Calculations on CoRh2 [Cm] with r2SCAN + SOC yield a magnetocrystalline anisotropy constant of 0.32 MJ/m³, an E_MCA of 0.077 meV per magnetic atom, a magnetic anisotropy field HK of 0.81 T, a hardness parameter κ of 0.64, an upper limit of the energy product of 193 kJ/m³ and a magnetic polarization J (spin only) of 0.98 T.